First-principles data

When Sc6GeAs3S2 (C2/m) is calculated with r2SCAN, the stiffness matrix element C11 is 201 GPa, the stiffness matrix element C12 is 38.4 GPa, the stiffness matrix element C13 is 39.3 GPa, the stiffness matrix element C22 is 164 GPa, the stiffness matrix element C23 is 72.3 GPa and the stiffness matrix element C33 is 163 GPa.